First-principles data

compound; functional; remark; inverse interfacial capacitance density in the optical limit [m²/F]; ΔEOT (frozen ions) [angstrom]
epitaxial SrZr0.75Ti0.25O3/Ge (100) stack, with 4 added O atoms; r2SCAN+rVV10; "an idealized interface; not checked against measurements"; 7.5; 2.6